Calculated properties

Task: estimate the DFT (PBEsol) result for YScO3 (space group R-3, no. 148).
Answer: conventional cell volume (hexagonal axes) 385.6 Å³ and number of formula units Z 6

Task: estimate the DFT (PBEsol) result for LiMgIrZn (space group F-43m).
Answer: conventional cell volume 228.0 Å³ and number of formula units Z 4

Task: estimate the r²SCAN+D3(BJ) result for SnGeS2Se2 (space group Cm).
Answer: unit-cell volume 274.9 Å³ and number of formula units Z 2

Task: estimate the SevenNet-0+D3(BJ) (machine-learned potential) result for AsOBr (space group P4/nmm, no. 129).
Answer: volume of the unit cell 111.4 Å³ and number of formula units Z 2

Q: What does revTPSS give for KGaSe2 (space group C2/c, no. 15)?
A: The unit cell volume (Z = 16) is 1857 Å³.

Task: estimate the HSE06 hybrid DFT result for LaGa6 (space group P4/mmm, no. 123).
Answer: unit cell volume (Z = 1) 143.3 Å³

Task: estimate the PET-MAD-S 1.6 (machine-learned potential) result for Sn3SSeTe (space group P3m1, no. 156).
Answer: cell volume (6 atoms) 171.3 Å³

Task: estimate the r²SCAN+rVV10 result for SnMoS4 (space group Cm, no. 8).
Answer: cell volume (Z = 2) 246.4 Å³

Q: What does HSEsol give for RbZnAuSe2 (space group Cmme, no. 67)?
A: The unit cell volume (Z = 4) is 543.6 Å³.

Task: estimate the r²SCAN+rVV10 result for Bi2SiTe5 (space group C2/m, no. 12).
Answer: unit-cell volume 1073 Å³ and number of atoms in the cell 32

Q: What does r2SCAN meta-GGA give for Ca2Ni3Zn (space group P63/mmc, no. 194)?
A: The cell volume (Z = 2) is 191.8 Å³.

Task: estimate the PET-OMat-S (machine-learned potential) result for ferberite (FeWO4) (space group P2/c).
Answer: conventional cell volume 142.0 Å³, number of formula units Z 2 and volume per atom 11.83 Å³

Q: What does r²SCAN+rVV10 give for RhSbTeO6 (space group P21, no. 4)?
A: The volume of the conventional unit cell is 874.1 Å³, the number of formula units Z is 8 and the volume per atom is 12.14 Å³.

Task: estimate the r2SCAN meta-GGA result for BiSn4PTe4 (space group R3m, no. 160).
Answer: unit cell volume (hexagonal axes) 933.9 Å³ and number of atoms in the cell 30

Task: estimate the PET-OMat-S (machine-learned potential) result for Bi5Si3 (space group Pm-3m, no. 221).
Answer: unit cell volume (Z = 1) 225.7 Å³

Task: estimate the r2SCAN meta-GGA result for TaWCrMn (space group F-43m, no. 216).
Answer: cell volume 221.6 Å³ and number of formula units Z 4

Q: What does PET-MAD-S 1.6 (machine-learned potential) give for Ba2SI2 (space group Ibam, no. 72)?
A: The cell volume V is 888.3 Å³ and the number of formula units Z is 4.

Q: What does r2SCAN meta-GGA give for RaTiTeO6 (space group P-31c, no. 163)?
A: The cell volume is 282.8 Å³ and the number of atoms in the cell is 18.

Task: estimate the r²SCAN+rVV10 result for InBF4 (space group Pbcn).
Answer: unit cell volume (24 atoms) 365.8 Å³

Task: estimate the r²SCAN+D3(BJ)-ATM result for Y3ScO6 (space group R3, no. 146).
Answer: conventional cell volume (hexagonal axes) 409.7 Å³ and number of atoms in the cell 30

Task: estimate the r2SCAN meta-GGA result for Ta2TiN3 (space group Amm2, no. 38).
Answer: unit-cell volume 125.4 Å³ and number of formula units Z 2

Q: What does GAM give for Ba2Pd2TeSe (space group C2/m, no. 12)?
A: The unit-cell volume is 716.7 Å³, the number of formula units Z is 4 and the volume per atom is 29.86 Å³.

Task: estimate the LDA+SOC result for HfNI (space group P4/nmm, no. 129).
Answer: unit cell volume 123.6 Å³ and number of formula units Z 2

Task: estimate the rigid-ion Morse (force field) result for BaSnO3 (space group Cmcm, no. 63).
Answer: unit cell volume (Z = 4) 288.6 Å³

Q: What does SevenNet-l3i5 (machine-learned potential) give for ordered Hf0.5ZrTi0.5SO3 (space group C2, no. 5)?
A: The cell volume V (24 atoms) is 413.4 Å³ and the volume per atom is 17.23 Å³.

Task: estimate the r²SCAN+D3(BJ) result for Te4As3PSe2 (space group Cm, no. 8).
Answer: unit cell volume 521.5 Å³ and number of atoms in the cell 20

Q: What does r2SCAN meta-GGA give for NaBaAsO4 (space group P3m1, no. 156)?
A: The volume of the conventional unit cell (14 atoms) is 213.1 Å³.

Task: estimate the r2SCAN meta-GGA result for Bi2Te (space group P-3m1).
Answer: unit cell volume 101.9 Å³ and number of atoms in the cell 3

Q: What does MACE-MPA-0 (machine-learned potential) give for HfTi2C3 (space group I4/mmm, no. 139)?
A: The unit cell volume is 133.5 Å³ and the number of atoms in the cell is 12.

Q: What does r²SCAN-L give for BaHfRhP2 (space group F222, no. 22)?
A: The unit-cell volume (20 atoms) is 441.5 Å³ and the volume per atom is 22.07 Å³.

Task: estimate the HSE06 hybrid DFT result for ordered Ga0.25Al0.75As (space group P-43m, no. 215).
Answer: cell volume V (8 atoms) 183.2 Å³

Task: estimate the r2SCAN meta-GGA result for Ag2CuSn (space group P3m1, no. 156).
Answer: unit cell volume 218.6 Å³, number of atoms in the cell 12 and volume per atom 18.22 Å³